Simulation summary

According to DFT (r2SCAN), rock salt scandium mononitride has a unit cell volume (Z = 4) of 90.96 Å³.

At the DFT (r2SCAN) level, NiRhPd<sub>2</sub> [P4/mmm] shows a unit cell volume of 54.88 Å³ and a number of formula units Z of 1.

At the rVV10 level, ordered In<sub>0.75</sub>Ga<sub>0.25</sub>Se<sub>0.75</sub>S<sub>0.25</sub> [Cm] shows a conventional cell volume of 456.9 Å³, a number of atoms in the cell of 16 and a volume per atom of 28.55 Å³.

At the DFT (r2SCAN) level, Cu<sub>2</sub>Au<sub>8</sub>Ge [Immm] shows a unit cell volume of 371.1 Å³ and a number of atoms in the cell of 22.

According to DFT (r2SCAN), HfCoRhIn [F-43m] has a volume of the unit cell of 257.3 Å³ and a number of atoms in the cell of 16.

At the DFT (PBE) level, K4SrU3O12 [Im-3m] shows a conventional cell volume of 675.2 Å³ and a number of atoms in the cell of 40.

At the DFT (PBEsol) level, NiVP2 [P63/mmc] shows a unit cell volume (8 atoms) of 100.4 Å³ and a volume per atom of 12.55 Å³.

According to DFT (r2SCAN), Mg2TiO4 [Cm] has a cell volume of 443.1 Å³, a number of formula units Z of 6 and a volume per atom of 10.55 Å³.